Calculated properties

Compound	Symmetry	Functional	Result
Gd<sub>2</sub>O<sub>2</sub>(CN<sub>2</sub>) (gadolinium dioxymonocyanamide)	P-3m1, trigonal	r2SCAN	unit cell volume (7 atoms) 101.7 Å³
Sb<sub>2</sub>Se<sub>2</sub>Te	R-3m, rhombohedral	r2SCAN+D4	unit-cell volume (hexagonal axes, Z = 3) 435.2 Å³; volume per atom 29.01 Å³
Ba2Pd3	Cmce	r2SCAN	unit cell volume (Z = 4) 509.2 Å³
Mg<sub>2</sub>PdAl	P4/mmm, tetragonal	mBEEF	cell volume V 66.64 Å³; number of formula units Z 1; volume per atom 16.66 Å³
Ti<sub>2</sub>InGe	P6<sub>3</sub>/mmc, hexagonal	r2SCAN	cell volume V 155.2 Å³; number of formula units Z 2
Mo<sub>2</sub>NbGe<sub>6</sub>	C222, orthorhombic	PBE	unit cell volume 282.9 Å³; number of formula units Z 2
Ta<sub>4</sub>Mn<sub>6</sub>NiAu	P-3m1, trigonal	PBEsol	unit cell volume (12 atoms) 157.9 Å³
CaBaZr<sub>2</sub>O<sub>6</sub>	P4/mmm, tetragonal	rigid-ion Morse (force field)	cell volume 143.9 Å³; number of formula units Z 1
ordered MnAl<sub>1.5</sub>Ga<sub>1.5</sub>	C222, orthorhombic	r2SCAN	cell volume V 236.0 Å³; number of atoms in the cell 16
Hf<sub>2</sub>Rh	P-3m1, trigonal	HSE06	conventional cell volume (6 atoms) 110.7 Å³
ordered Ta<sub>1.5</sub>Nb<sub>1.5</sub>W<sub>2</sub>Mo<sub>2</sub>	Cmmm, orthorhombic	PET-OMat-S (machine-learned potential)	conventional cell volume (28 atoms) 472.2 Å³
SrZn2Al4	Cmmm	r2SCAN+rVV10	conventional cell volume 265.6 Å³; number of atoms in the cell 14
RbTlCdBr6	P312	r2SCAN+rVV10	unit cell volume 323.9 Å³; number of formula units Z 1
Ag (silver)	-	MACE-MPA-0 (machine-learned potential)	unit-cell volume 72.07 Å³; number of atoms in the cell 4
ordered Ge<sub>1.5</sub>Si<sub>1.5</sub>N<sub>4</sub>	Pm, monoclinic	r2SCAN	volume of the conventional unit cell 158.6 Å³; number of atoms in the cell 14; volume per atom 11.33 Å³
ordered UAs<sub>0.5</sub>P<sub>0.5</sub>	P2/m, monoclinic	r2SCAN	unit cell volume (4 atoms) 97.92 Å³
Ba<sub>2</sub>AgTaO<sub>5</sub>	Cmcm, orthorhombic	r2SCAN	unit cell volume 573.5 Å³; number of formula units Z 4; volume per atom 15.93 Å³
Bi<sub>2</sub>ZnFeTe<sub>5</sub>	P2/m, monoclinic	r2SCAN+rVV10	volume of the unit cell 576.4 Å³; number of formula units Z 2
Nb<sub>3</sub>Si<sub>2</sub>	P4/mbm, tetragonal	r2SCAN	cell volume (10 atoms) 158.7 Å³
RbLu2O2F3	Cmmm	r2SCAN	conventional cell volume 257.9 Å³; number of formula units Z 2
CoNi<sub>14</sub>In<sub>7</sub>	Cm, monoclinic	r2SCAN	unit-cell volume (44 atoms) 609.4 Å³; volume per atom 13.85 Å³
costibite cobalt antimony sulfide	-	PBEsol	cell volume (Z = 2) 98.71 Å³; volume per atom 16.45 Å³
CsHg<sub>2</sub>TlTe<sub>3</sub>Se	P1, triclinic	PET-MAD-S 1.6+D3(BJ) (machine-learned potential)	cell volume (8 atoms) 311.4 Å³
La<sub>2</sub>Al<sub>2</sub>I	P-6m2, hexagonal	r2SCAN+rVV10	unit-cell volume 146.9 Å³; number of formula units Z 1